| Compound | Space group | Functional | Unit cell volume [Å³] | Number of formula units Z |
|---|---|---|---|---|
| Co2CdF6 | P-31m | MACE-MPA-0 (machine-learned potential) | 121.7 | 1 |